Calculated properties

When zinc hexafluorostannate [R-3] is calculated with PBE0, the net moment per formula unit is 0.00 μB.
We ran r2SCAN+rVV10 on BeICl [I41/acd] and found that its total magnetic moment per formula unit is 0.00 Bohr magnetons.